DFT results

AgPt3B in R-3m, rhombohedral | r²SCAN | permittivity at 633 nm (ε1) -7.0 | permittivity at 633 nm (ε2) 15
GaPdLaN in P4/nmm, tetragonal | r²SCAN | permittivity at 633 nm (ε1) 1.9 | permittivity at 633 nm (ε2) 5.2
Ni2La in P6/mmm, hexagonal | r²SCAN | permittivity at 633 nm (ε1) 1.2 | permittivity at 633 nm (ε2) 25
Ga4Zn5Mg2 in Immm, orthorhombic | r²SCAN | permittivity at 633 nm (ε1) -25 | permittivity at 633 nm (ε2) 43
BiAuPd in I4mm, tetragonal | r²SCAN | permittivity at 633 nm (ε1) -0.08 | permittivity at 633 nm (ε2) 20
PdNi2Ti2 in P4/mbm, tetragonal | r²SCAN | permittivity at 633 nm (ε1) 9.5 | permittivity at 633 nm (ε2) 21
Al3Ga2Ba2 in C2/m, monoclinic | r²SCAN | permittivity at 633 nm (ε1) 3.7 | permittivity at 633 nm (ε2) 21
Cu4YCaSi4 in P4/mmm, tetragonal | r²SCAN | permittivity at 633 nm (ε1) 1.2 | permittivity at 633 nm (ε2) 14
SnAu2La in P6_3/mmc, hexagonal | r²SCAN | permittivity at 633 nm (ε1) -0.53 | permittivity at 633 nm (ε2) 14
Ga8Pt3Ba3 in Immm, orthorhombic | r²SCAN | permittivity at 633 nm (ε1) 1.5 | permittivity at 633 nm (ε2) 26
La2AuAl6Si4 in R-3m | r²SCAN | permittivity at 633 nm (ε1) 8.4 | permittivity at 633 nm (ε2) 17
In2Ni4YCa in Pmm2, orthorhombic | r²SCAN | permittivity at 633 nm (ε1) -5.9 | permittivity at 633 nm (ε2) 19
MgAg2Au2Ga in Pmc21 | r²SCAN | permittivity at 633 nm (ε1) -20 | permittivity at 633 nm (ε2) 13
Zn6Ag6Sr in Immm, orthorhombic | r²SCAN | permittivity at 633 nm (ε1) -19 | permittivity at 633 nm (ε2) 13
Ni3Er2B6 in Cmmm, orthorhombic | r²SCAN | permittivity at 633 nm (ε1) -5.2 | permittivity at 633 nm (ε2) 19
Sr2AuAs in Amm2 | r2SCAN+rVV10 | permittivity at 633 nm (ε1) 12 | permittivity at 633 nm (ε2) 9.7